{"compound": "Ba2In2O5", "space_group": "Ima2", "system": "Ba and In on each other's sites, charge: 0", "method": "r²SCAN", "swap energy ΔE_swap for two nearby atoms [eV]": 2.17}
{"compound": "SmCdGa", "space_group": "P-62m", "method": "r²SCAN", "ε_1 at 633 nm": 7.3, "imaginary part of the dielectric function at 633 nm": 25}